compound  symmetry  method  E above hull [meV atom⁻¹]  E_coh per atom [eV per atom]  density of states at the Fermi energy [per eV per atom]  band value of the electronic specific heat coefficient [mJ/(mol K²)]  theoretical density [g cm⁻³]  E_form (SOC) [eV per atom]
MgHfCuAu  F-43m, No. 216  r2SCAN  33  4.22  0.43  4.04  11.26  -0.398
La2Pd3Ga4Sn  P-4m2  r2SCAN  37  4.29  0.52  12.4  8.08  -0.809